DFT results

| formula | space group | method | result |
|---|---|---|---|
| Cs$_3$AsO$_4$ | Imm2, No. 44 | DFT-r2SCAN | unit-cell volume 383.2 Å³; number of formula units Z 2 |
| NiRuTe4 | P-1 | DFT-r2SCAN | unit cell volume (12 atoms) 297.5 Å³ |
| Ga$_2$Ca$_3$As$_2$S$_2$ | P6$_3$/mmc, No. 194 | DFT-r2SCAN | unit-cell volume 413.5 Å³; number of atoms in the cell 18 |
| GaIn$_2$Mg | I-4m2, No. 119 | SevenNet-l3i5 (machine-learned potential) | conventional cell volume 187.9 Å³; number of formula units Z 2; volume per atom 23.48 Å³ |
| Ti$_2$Na$_5$Cl$_{12}$ | P-3, No. 147 | r²SCAN+rVV10 | unit cell volume (Z = 1) 464.6 Å³ |
| Ag | - | EAM (force field) | unit cell volume (4 atoms) 68.40 Å³; volume per atom 17.10 Å³ |
| AlInF$_6$ | R-3, No. 148 | DFT-r2SCAN | unit cell volume (hexagonal axes) 300.0 Å³; number of atoms in the cell 24 |
| Co$_6$ZrGe$_6$ | P6/mmm, No. 191 | SevenNet-l3i5 (machine-learned potential) | cell volume (Z = 1) 173.4 Å³ |